Calculated properties

| compound | space group | functional | remark | result |
|---|---|---|---|---|
| 2H-VS2 | P63/mmc | r²SCAN+rVV10 | - | volume of the unit cell 105.5 Å³; number of atoms in the cell 6 |
| SnC2N4 | Pn-3m | GGA-PBEsol | - | cell volume (14 atoms) 389.5 Å³ |
| elemental antimony | Cmce | PBE+D3(BJ) | - | unit-cell volume 237.4 Å³; number of atoms in the cell 8 |
| Fe6Cu3PdIr2 | P4/mmm | PET-OMat-S (machine-learned potential) | - | volume of the unit cell (Z = 1) 152.0 Å³ |
| Pd-Ag compound PdAg3 | P-6m2 | GGA-PBEsol | - | volume of the unit cell 64.20 Å³; number of atoms in the cell 4; volume per atom 16.05 Å³ |
| Ti-Pd-Pt-In compound Ti3Pd2PtIn3 | P-62m | r²SCAN | - | unit cell volume (Z = 1) 158.3 Å³; volume per atom 17.58 Å³ |
| AlGa2B2Sb5 | R3m | GGA-PBEsol | - | unit cell volume (hexagonal axes) 1456 Å³; number of atoms in the cell 60; volume per atom 24.27 Å³ |
| silver rhodium tin sulfide (AgRhSnS4) | Imma | GGA-PBEsol | - | volume of the conventional unit cell (28 atoms) 553.7 Å³ |
| Hf-Zr-Pt compound HfZrPt2 | P4mm | r²SCAN+SOC | - | conventional cell volume 76.33 Å³; number of atoms in the cell 4; volume per atom 19.08 Å³ |
| C10H6Cl2N4 | P-1 | r²SCAN+D4 | - | volume of the unit cell 510.1 Å³; number of atoms in the cell 44 |
| Zn5SSe4 | I-4m2 | Stillinger-Weber (force field) | - | cell volume 444.7 Å³; number of formula units Z 2 |
| CoAs2 | P21/c | PET-OMat-S (machine-learned potential) | - | unit cell volume 188.0 Å³; number of formula units Z 4 |
| rubidium potassium lanthanum iodide (RbK2LaI6) | R3 | GGA-PBEsol | - | unit-cell volume (hexagonal axes, 30 atoms) 1485 Å³ |
| Fe-Be compound FeBe3 | P4/mmm | r²SCAN | not the ground state | cell volume V (Z = 1) 34.09 Å³ |
| TaSi | Pnma | PET-OMAD-S (machine-learned potential) | - | cell volume (Z = 4) 120.3 Å³ |
| zinc thallium tin phosphide (ZnTl2SnP4) | I-42m | MACE-MPA-0 (machine-learned potential) | - | cell volume V (Z = 2) 406.8 Å³ |